DFT results

HSE06 gives K3Zn2F7 (I4/mmm) a conventional cell volume (24 atoms) of 354.7 Å³ and a volume per atom of 14.78 Å³. r2SCAN gives Cd5Mn3Se4Te4 (R3m) (remark: not the ground state) a conventional cell volume (hexagonal axes) of 1475 Å³, a number of formula units Z of 3 and a volume per atom of 30.73 Å³. PBEsol gives LaAg3Al2 (Cmmm, no. 65) a unit-cell volume (Z = 2) of 235.2 Å³. PBE predicts that MnRhAs (P-62m, no. 189) has a volume of the unit cell of 132.9 Å³ and a number of atoms in the cell of 9.